[PBEsol+SOC] Co2NiIn2 (R3m, rhombohedral) (remark: another spin order may be lower): net moment per formula unit = 2.86 μB
[DFT-r2SCAN] K4(S2)(CO3) (Amm2, orthorhombic): total spin moment per formula unit = 0.00 μB